## In2Zn2O5 (space group R3m)
r2SCAN results
remark: signs depend on the cell's orientation
piezoelectric stress coefficient (e15): -0.01 C/m²
piezoelectric stress coefficient (e22): -0.13 C/m²
piezoelectric stress coefficient (e31): -0.03 C/m²
piezoelectric stress coefficient (e33): 0.15 C/m²

## NH4NaPO3F·H2O (space group Pc)
r²SCAN+rVV10 and r²SCAN results
remark: signs depend on the cell's orientation
piezoelectric stress coefficient (e31): -0.03 C/m²
piezoelectric stress coefficient (e32): 0.02 C/m²
piezoelectric stress coefficient (e33): -0.02 C/m²
piezoelectric stress coefficient (e35): -0.15 C/m²

## In2ScBiO6 (space group R3)
r2SCAN results
remark: signs depend on the cell's orientation
piezoelectric stress coefficient (e11): -0.22 C/m²
piezoelectric stress coefficient (e14): -0.30 C/m²
piezoelectric stress coefficient (e15): 0.24 C/m²
piezoelectric stress coefficient (e22): -0.16 C/m²
piezoelectric stress coefficient (e31): -1.01 C/m²
piezoelectric stress coefficient (e33): 0.27 C/m²

## VNbSrO6 (space group P3)
r2SCAN results
remark: signs depend on the cell's orientation
piezoelectric stress coefficient (e11): -0.21 C/m²
piezoelectric stress coefficient (e14): -0.07 C/m²
piezoelectric stress coefficient (e15): 0.30 C/m²
piezoelectric stress coefficient (e22): 0.25 C/m²
piezoelectric stress coefficient (e31): 0.27 C/m²
piezoelectric stress coefficient (e33): 0.25 C/m²

## Mg2GaSbO6 (space group R3)
r2SCAN results
remark: signs depend on the cell's orientation
piezoelectric stress coefficient (e11): -0.10 C/m²
piezoelectric stress coefficient (e14): 0.08 C/m²
piezoelectric stress coefficient (e15): 0.41 C/m²
piezoelectric stress coefficient (e22): 0.24 C/m²
piezoelectric stress coefficient (e31): 0.00 C/m²
piezoelectric stress coefficient (e33): 0.47 C/m²

## Mo4La5O16 (space group P1)
r²SCAN+U and PBEsol+U results
remark: signs depend on the cell's orientation
piezoelectric stress coefficient (e21): 0.01 C/m²
piezoelectric stress coefficient (e22): 0.14 C/m²
piezoelectric stress coefficient (e23): 0.03 C/m²
piezoelectric stress coefficient (e24): -0.18 C/m²
piezoelectric stress coefficient (e25): 0.10 C/m²
piezoelectric stress coefficient (e26): 0.05 C/m²

## ZnHgTe2 (space group P-4m2)
r²SCAN+rVV10 and r²SCAN results
remark: signs depend on the cell's orientation
piezoelectric stress coefficient (e15): -0.15 C/m²
piezoelectric stress coefficient (e31): -0.06 C/m²

## HfPtMnO6 (space group P42nm)
r²SCAN+U and HSE06 results
remark: signs depend on the cell's orientation
piezoelectric stress coefficient (e15): -0.20 C/m²
piezoelectric stress coefficient (e31): -0.05 C/m²
piezoelectric stress coefficient (e33): 0.58 C/m²

## cadmium germanium nitride (space group I-42d)
r2SCAN results
remark: signs depend on the cell's orientation
piezoelectric stress coefficient (e14): 0.59 C/m²
piezoelectric stress coefficient (e36): 0.52 C/m²

## AlInSb2 (space group R3m)
r²SCAN+rVV10 and r²SCAN results
remark: signs depend on the cell's orientation
piezoelectric stress coefficient (e15): 0.07 C/m²
piezoelectric stress coefficient (e22): 0.08 C/m²
piezoelectric stress coefficient (e31): 0.04 C/m²
piezoelectric stress coefficient (e33): -0.08 C/m²